Bi2Te3-type In2Te3 | PBE+D3(BJ) | conventional cell volume (hexagonal axes) 449.8 Å³ | number of formula units Z 3
intermetallic LaPt4Al3 (C2/m) | SevenNet-0 (machine-learned potential) | conventional cell volume (16 atoms) 289.9 Å³
intermetallic CsRb (P4/mmm) | SevenNet-l3i5 (machine-learned potential) | conventional cell volume 203.7 Å³ | number of atoms in the cell 2 | volume per atom 101.8 Å³
cubic SrHfO3 (Pm-3m) | PET-OMat-S (machine-learned potential) | conventional cell volume (Z = 1) 70.86 Å³
K2WO4 (C2/m) | DFT-PBE | conventional cell volume (28 atoms) 541.2 Å³
NbO2Cl (Ama2) | optB86b-vdW | conventional cell volume (16 atoms) 258.1 Å³ | volume per atom 16.13 Å³
Re2S3Se (P3m1) | PBE+D3(BJ) | conventional cell volume 103.9 Å³ | number of formula units Z 1
MgAl2O4 spinel | rigid-ion Morse (force field) | conventional cell volume (56 atoms) 525.9 Å³
ilmenite NaBiO3 (R-3) | DFT-PBEsol | conventional cell volume (hexagonal axes) 435.6 Å³ | number of formula units Z 6 | volume per atom 14.52 Å³
La2Si2O7 (C2/m) | MS1 | conventional cell volume (Z = 2) 324.8 Å³
Ag2PbTe3 (silver lead telluride) (Imm2) | r2SCAN+SOC | conventional cell volume (12 atoms) 415.7 Å³
zircon-type BiVO4 | r2SCANh | conventional cell volume (24 atoms) 340.8 Å³ | volume per atom 14.20 Å³
TiPdGe (F-43m) | MS2 | conventional cell volume 205.0 Å³ | number of formula units Z 4
PdPtF6 (palladium platinum fluoride) (R-3) | OFR2 | conventional cell volume (hexagonal axes, 24 atoms) 309.2 Å³
CsNa3O2 (cesium sodium oxide) (C2/m) | DFT-PBEsol | conventional cell volume 462.8 Å³ | number of formula units Z 4
Rb2K2Ge9 (I4mm) | DFT (r2SCAN) | conventional cell volume (Z = 2) 830.7 Å³
intermetallic In7Ga3Sn (I4mm) | DFT (r2SCAN) | conventional cell volume (Z = 2) 531.7 Å³
W3VS8 (tungsten vanadium sulfide) (P-6m2) | rev-vdW-DF2 | conventional cell volume 212.8 Å³ | number of formula units Z 1 | volume per atom 17.74 Å³
Al4PAs2Sb (P-42m) | DFT (r2SCAN) | conventional cell volume 190.3 Å³ | number of atoms in the cell 8
Al2B4N5P (Amm2) | PBE+D3(BJ) | conventional cell volume 303.3 Å³ | number of atoms in the cell 24
CaPbF4 (calcium lead fluoride) (R-3m) | DFT (r2SCAN) | conventional cell volume (hexagonal axes) 272.5 Å³ | number of atoms in the cell 18 | volume per atom 15.14 Å³
Ta5VPt2 (P-4m2) | DFT-PBEsol | conventional cell volume 131.6 Å³ | number of formula units Z 1
intermetallic CoNiIn6 (P4/mmm) | PET-OMat-S (machine-learned potential) | conventional cell volume (8 atoms) 171.8 Å³ | volume per atom 21.48 Å³
Ga4SiC4 (P63mc) | DFT-PBEsol | conventional cell volume 212.9 Å³ | number of atoms in the cell 18